First-principles data

- MoSe2 (P42/mnm, no. 136): PBEsol volume of the conventional unit cell 124.6 Å³, number of formula units Z 2, volume per atom 20.77 Å³
- MoAlN2 (P3m1): AM05 cell volume V (4 atoms) 44.35 Å³
- SnCd4S4Se (I-4m2): LDA volume of the unit cell 517.8 Å³, number of atoms in the cell 20, volume per atom 25.89 Å³
- MnFeSi2 (P21, no. 4): r²SCAN conventional cell volume 181.8 Å³, number of formula units Z 4
- akimotoite (MgSiO3): r²SCAN conventional cell volume (hexagonal axes, Z = 6) 262.3 Å³, volume per atom 8.743 Å³
- Si2GeSn (P3m1, no. 156): PBEsol unit-cell volume 96.19 Å³, number of atoms in the cell 4, volume per atom 24.05 Å³
- Mg3Cd (Pm-3m, no. 221): MACE-MPA-0 (machine-learned potential) volume of the unit cell (4 atoms) 88.24 Å³
- hcp Mg: PET-OMat-S (machine-learned potential) volume of the unit cell 45.35 Å³, number of atoms in the cell 2
- TiVGe2Si2 (F222, no. 22): PBEsol cell volume V (Z = 4) 336.3 Å³
- Al4AsP3 (Cm): GFN1-xTB (tight binding) volume of the unit cell 343.0 Å³, number of formula units Z 2
- SrAl2SiS6 (C2/c, no. 15): r2SCAN+rVV10 unit-cell volume 982.4 Å³, number of formula units Z 4
- Mn3Te8 (R-3, no. 148): r2SCAN+rVV10 cell volume (hexagonal axes) 935.2 Å³, number of formula units Z 3, volume per atom 28.34 Å³